DFT results

Within DFT-HSE06, a W<sub>Hf</sub>-Mg<sub>Hf</sub> pair in monoclinic HfO<sub>2</sub> (remark: shallow levels aren't counted) is found to have a lowest stable charge state of -3 e.
β-MoGe<sub>2</sub> (space group I4/mmm, #139) was studied in DFT-r2SCAN, where its bulk modulus K equals 177 GPa.
Pmn21 Ag3PSe4(010) on I-42d CuInSe2(101) was studied in r2SCAN+rVV10 with HSE06 band edges, where its ΔE<sub>v</sub> (Ag<sub>3</sub>PSe<sub>4</sub> relative to CuInSe<sub>2</sub>) equals -0.343 eV and its ΔE<sub>c</sub> (Ag<sub>3</sub>PSe<sub>4</sub> relative to CuInSe<sub>2</sub>) equals 0.243 eV.
SrAg4In2Al (space group R-3m) was studied in DFT-r2SCAN, where its atomic volume equals 22.3 A^3/atom.
Within DFT-r2SCAN, Zr<sub>2</sub>TiPtN (space group P4/mmm, #123) is found to have a closest Ti–N contact distance of 2.02 Å, a closest Zr–N contact distance of 2.22 Å and a closest Zr–Pt contact distance of 3.01 Å.
Within r2SCAN+SOC, CaSbAsO<sub>6</sub> (space group P-31c, #163) is found to have a spin-splitting energy ΔE (VB) of 0.00 meV, a valence-band spin-splitting strength α<sub>v</sub> of 0.00 eV Å, a spin-splitting energy ΔE (CB) of 0.00 meV and a CB spin-splitting coefficient α of 0.00 eV Å.
Within DFT-r2SCAN, GaCr<sub>3</sub>S<sub>6</sub> (space group P3m1, #156) is found to have a partial DOS of Ga 4s states at E<sub>F</sub> per eV and Ga atom of 0.004, a partial DOS of Ga 4p states at E<sub>F</sub> per eV and Ga atom of 0.003, a partial DOS of Cr 3d states at E<sub>F</sub> per eV and Cr atom of 0.10 and a partial DOS of S 3p states at E<sub>F</sub> per eV and S atom of 0.048.
LaIr2SiAs (space group I4mm) was studied in DFT (LDA), where its DOS within ~0.2 eV of E<sub>F</sub> equals 0.400 states/eV per atom.
Within DFT-r2SCAN, Y<sub>2</sub>Au<sub>5</sub>F<sub>21</sub> (space group P2/c, #13) (remark: has imaginary modes) is found to have a highest polar LO phonon frequency of 659 cm⁻¹.
the (110) BaMg<sub>2</sub>Ti<sub>2</sub>O<sub>7</sub> surface (space group Imm2, #44) (half a layer of Ba termination above O, from the bulk band edges) was studied in DFT-HSE06, where its surface ionization potential equals 5.21 eV.
MgZnHfO<sub>4</sub> (space group Imma, #74) was studied in MACE-MPA-0 (machine-learned potential), where its lowest zone-center optical phonon frequency (negative if imaginary) equals 69.94 cm⁻¹.
Within r2SCAN+rVV10, the P-6m2 MoP(10-10)/Cmcm NbB(010) interface, coincidence cell 4 is found to have an ideal work of separation of 5.50 J m-2, a shortest film–substrate distance of 2.53 Å and a work function of MoP minus that of NbB of 1.37 eV.